{"compound": "monoclinic NaNd2O6Os", "space_group": "P21/c, no. 14", "method": "r²SCAN", "remark": "without LO-TO splitting", "ω_max(Γ) [cm⁻¹]": 706}
{"compound": "Rb2Mn3S4", "space_group": "Ibam", "method": "r²SCAN+rVV10", "remark": "without LO-TO splitting", "ω_max(Γ) [cm⁻¹]": 331}